DFT results

crystal & symmetry & method & result \\
\hline
monoclinic BiTeO$_{3}$F & P2$_{1}$/m & DFT-r2SCAN & d$_{NN}$(Te–O) 1.87 Å; d$_{NN}$(Bi–F) 2.17 Å \\
monoclinic SnAg$_{2}$Ba$_{2}$ & C2/c & DFT-r2SCAN & first-neighbor distance r(Ag–Ag) 2.86 Å; d$_{NN}$(Ag–Sn) 3.01 Å; d$_{NN}$(Ba–Ag) 3.37 Å \\
trigonal HfTlCsF$_{6}$ & P312 & DFT-r2SCAN & d$_{NN}$(Hf–F) 2.01 Å; d$_{NN}$(Tl–F) 2.76 Å; d$_{NN}$(Cs–F) 3.04 Å \\
orthorhombic CuGdSrSe$_{2}$S & Cmcm & DFT-r2SCAN & d$_{NN}$(Cu–S) 2.41 Å; d$_{NN}$(Cu–Se) 2.45 Å; d$_{NN}$(Gd–S) 2.77 Å; d$_{NN}$(Sr–S) 3.03 Å \\
V3Al7 & C2/m & DFT-r2SCAN & d$_{NN}$(V–Al) 2.65 Å; first-neighbor distance r(Al–Al) 2.66 Å \\
monoclinic Ta$_{3}$AgO$_{8}$ & P2$_{1}$/c & DFT-r2SCAN & d$_{NN}$(Ta–O) 1.85 Å; d$_{NN}$(Ag–O) 2.30 Å \\
monoclinic MnNi$_{2}$Se$_{3}$ & P2$_{1}$/m & r2SCAN+rVV10 & d$_{NN}$(Ni–Se) 2.34 Å; d$_{NN}$(Mn–Se) 2.46 Å \\
V3W5 & P4/mmm & DFT-r2SCAN & d$_{NN}$(V–W) 2.67 Å \\
trigonal Pu$_{3}$I$_{7}$Cl & P3m1 & r2SCAN+rVV10 & d$_{NN}$(Pu–Cl) 2.84 Å; d$_{NN}$(Pu–I) 3.11 Å \\
Ba2OS & Cmc21 & r2SCAN+rVV10 & d$_{NN}$(Ba–O) 2.50 Å; d$_{NN}$(Ba–S) 3.02 Å \\
rhombohedral Zn$_{2}$P$_{2}$S$_{6}$ & R$\bar{3}$ & r2SCAN+rVV10 & d$_{NN}$(P–S) 2.03 Å; d$_{NN}$(Zn–S) 2.55 Å \\
orthorhombic MoO$_{3}$ & Pna2$_{1}$ & DFT-r2SCAN & d$_{NN}$(Mo–O) 1.73 Å \\
monoclinic FrHS$_{3}$ & P2$_{1}$ & r2SCAN+rVV10 & d$_{NN}$(H–S) 1.41 Å; first-neighbor distance r(S–S) 2.05 Å; d$_{NN}$(Fr–S) 3.60 Å \\
Mg2Au4ZnGe & R-3m & DFT-r2SCAN & d$_{NN}$(Au–Zn) 2.73 Å; d$_{NN}$(Mg–Au) 2.74 Å; d$_{NN}$(Au–Ge) 2.84 Å \\
monoclinic Ru$_{2}$ScSr$_{6}$O$_{12}$ & C2/m & DFT-r2SCAN & d$_{NN}$(Ru–O) 1.92 Å; d$_{NN}$(Sc–O) 2.04 Å; d$_{NN}$(Sr–O) 2.38 Å \\
Mg2PdAg & P4/mmm & DFT-r2SCAN & d$_{NN}$(Mg–Pd) 2.74 Å; d$_{NN}$(Mg–Ag) 2.87 Å \\
tetragonal AlZnNi$_{2}$ & P4/mmm & DFT-r2SCAN & d$_{NN}$(Ni–Al) 2.47 Å; d$_{NN}$(Ni–Zn) 2.47 Å \\
hexagonal InMgSc & P6$_{3}$/mmc & DFT-r2SCAN & d$_{NN}$(Sc–In) 2.89 Å; first-neighbor distance r(Mg–Mg) 3.06 Å \\
V5O12 & C2 & r2SCAN+U & d$_{NN}$(V–O) 1.58 Å \\
rhombohedral Ag$_{2}$MnB$_{2}$O$_{6}$ & R$\bar{3}$ & r2SCAN+U & d$_{NN}$(B–O) 1.38 Å; d$_{NN}$(Mn–O) 1.91 Å; d$_{NN}$(Ag–O) 2.38 Å \\
monoclinic Sn$_{3}$AsTe$_{2}$ & C2/c & r2SCAN+rVV10 & d$_{NN}$(Sn–As) 2.87 Å; d$_{NN}$(Sn–Te) 3.06 Å \\
orthorhombic Cr$_{4}$Nb$_{2}$Si$_{5}$ & Ibam & DFT-r2SCAN & d$_{NN}$(Cr–Si) 2.34 Å; first-neighbor distance r(Si–Si) 2.34 Å; d$_{NN}$(Nb–Si) 2.57 Å \\
Ni4Ir & I4/m & DFT-r2SCAN & first-neighbor distance r(Ni–Ni) 2.49 Å; d$_{NN}$(Ni–Ir) 2.52 Å \\
Sr2AgAs2 & C2/m & r2SCAN+rVV10 & first-neighbor distance r(As–As) 2.49 Å; d$_{NN}$(Ag–As) 2.57 Å; d$_{NN}$(Sr–As) 3.10 Å \\